Calculated properties

Calculations on delta-yttrium sulfide with hybrid DFT (HSE06) yield an electronic contribution to the dielectric constant of 5.66, an index of refraction (n) of 2.38, an optical birefringence of 0.014, a normal-incidence reflectivity from ε∞ of 0.166 and an αel of 17.4 Å³ per formula unit. Experimentally, Y2S3 (P21/m) has a refractive index of 2.61 (at 589 nm).

With r2SCAN+rVV10, we obtain for hexagonal intermetallic La6RhBi2 (P-62m) a G of 21.8 GPa, an elastic modulus (E) of 56.8 GPa, a Poisson's ratio ν of 0.30, a ρ of 7.82 g cm⁻³, a bulk modulus (K) of 47.0 GPa and a universal anisotropy index A^U of 0.02.

Calculations on orthorhombic intermetallic Sr2Pd2Au (Immm) with DFT (r2SCAN) yield a Fermi-level DOS including spin-orbit effects of 0.30 per eV per atom.

With SevenNet-l3i5 (machine-learned potential), we obtain for monoclinic Cd2 S3 Se1 Sn2 (Cm) a min. optical phonon freq. at Γ (imag. as negative) of 18.94 cm^-1.

Calculations on monoclinic intermetallic Y3Cu2Sn4 (C2/m) with DFT (r2SCAN) yield an average atomic basin volume of yttrium from Bader analysis of 17.4 Å³, an average atomic basin volume of copper from Bader analysis of 19.0 Å³ and an average atomic basin volume of tin from Bader analysis of 30.8 Å³.

Calculations on orthorhombic Ba2 F1 I1 O1 (Cmme) with r2SCAN+rVV10 yield an electron occupation of the 5p subshell per barium atom of 5.9, a normalized first moment of the occupied Ba 5p projected density of states about the VBM of -10.70 eV, an electron occupation of the 2p subshell per oxygen atom of 5.5, a normalized first moment of the occupied O 2p projected density of states about the VBM of -0.36 eV, an electron occupation of the 5p subshell per iodine atom of 5.7 and a normalized first moment of the occupied I 5p projected density of states about the VBM of -1.75 eV.

With DFT (r2SCAN), we obtain for a crystalline Ir3Hf/amorphous ZrO2 stack, interfacial oxygen 2 nm⁻² (remark: a learned potential made the glass; this method failed its lab check) an effective work function of 4.580 eV.

Calculations on orthorhombic Cs2MnVS4 (cesium manganese vanadium sulfide) (Fddd) with r2SCAN+rVV10 yield an E_above_hull of 16 meV atom⁻¹, a cohesive energy per atom of 4.14 eV/atom and a ρ of 3.46 g cm⁻³.

Calculations on monoclinic TlPdBr3 (thallium palladium bromide) (C2/c) with r2SCAN+rVV10 yield a V/N of 30.0 Å³ per atom.

With rVV10, we obtain for hexagonal At2 H1 Lu1 (P6_3/mmc) a heat of formation of -1.03 eV/atom.

Calculations on tetragonal KAlS2 (potassium aluminum sulfide) (I-4m2) with hybrid DFT (HSE06) yield a calculated electronic band gap of 3.68 eV.

Calculations on rhombohedral intermetallic CaCdRuZn3 (R3m) with DFT-PBEsol (remark: doubtful: the cell and its end members may not have kept one structure) yield an excess enthalpy over a mechanical mixture of R-3m Ca2RuZn3 and R-3m Cd2RuZn3 of -74.33 meV atom⁻¹.